## KSrScBr₆ (potassium strontium scandium bromide) (P3̄1c)
r2SCAN+rVV10 results
nearest-neighbour bond length d(Sc–Br): 2.66 Å
nearest-neighbour bond length d(Sr–Br): 3.03 Å
nearest-neighbour bond length d(K–Br): 3.23 Å

## Sr₂MnN₃ (strontium manganese nitride) (P1̄)
r2SCAN results
nearest-neighbour bond length d(Mn–N): 1.71 Å
nearest-neighbour bond length d(Sr–N): 2.59 Å

## LiAc(CO₃)₂ (C2/c)
r2SCAN results
nearest-neighbour bond length d(C–O): 1.27 Å
nearest-neighbour bond length d(Li–O): 1.88 Å
nearest-neighbour bond length d(Ac–O): 2.60 Å

## Mg₅Al(OH)₁₃·4H₂O (P1)
r2SCAN+rVV10 results
nearest-neighbour bond length d(O–H): 0.96 Å
nearest-neighbour bond length d(Al–O): 1.86 Å
nearest-neighbour bond length d(Mg–O): 2.00 Å